Simulation summary

Crystal	Symmetry	Method	Remark	Result
CoIr	I4₁/amd, #141	r²SCAN	-	total spin moment 1.87 μB/formula unit
AuRuV₂O₇	C2, #5	optB88-vdW	another spin order may be lower	total spin moment per formula unit 1.02 μB